DFT results

Q: What does r2SCAN+rVV10 give for cesium tellurate (Cs<sub>2</sub>TeO<sub>4</sub>) (Pnma)?
A: The rigidity modulus is 10 GPa and the elastic modulus (E) is 27 GPa.

Q: What does r2SCAN meta-GGA give for Ni<sub>4</sub>AlSi<sub>3</sub> (nickel aluminum silicide) (R3)?
A: The rigidity modulus is 75.9 GPa, the elastic modulus (E) is 202 GPa, the Poisson's coefficient ν is 0.33, the crystal density is 6.39 g/cm3, the incompressibility K is 199 GPa and the universal anisotropic index is 0.07.